- Ti3VC4 (Cmmm): isotropic Eliashberg theory in r2SCAN r2SCAN superconducting transition temperature from isotropic Eliashberg theory including any spin-orbit correction 2.7 K
- Cu₂Ge₂Ni₃ (R3̄m, No. 166): r2SCAN Fermi-level DOS projected onto Ni 3d orbitals (per eV per Ni atom) 0.52, Fermi-level DOS projected onto Cu 3d orbitals (per eV per Cu atom) 0.14, Fermi-level DOS projected onto Ge 4s orbitals (per eV per Ge atom) 0.059, Fermi-level DOS projected onto Ge 4p orbitals (per eV per Ge atom) 0.39
- BrCs₂I₃Sn (I4mm, No. 107): rSCAN calculated energy band gap 1.14 eV
- MnPtRhTa (I4̄m2, No. 119): PET-OMat-S (machine-learned potential) Debye temperature derived from elastic moduli 328.3 K